Computed values

compound & space group & system & functional & largest lasting moment of a d shell in the paramagnet [μB] & largest instantaneous moment of a d shell [μB] & mass enhancement of the quasiparticles \\
\hline
SrFe$_{2}$P$_{2}$(101) surface & #139 & t$_{film}$ = 10.7 Å & PBEsol+DMFT & 1.474 & 2.079 & 2.683 \\
Mg$_{2}$NiAl & #194 & - & PBEsol+DMFT & 0.026 & 0.901 & 1.068 \\
CoNiSi & Pnma & - & PBEsol+DMFT & 0.258 & 1.384 & 1.474 \\
corundum-type Ti$_{2}$O$_{3}$ & #167 & - & PBEsol+DMFT & 0.166 & 1.329 & 1.359 \\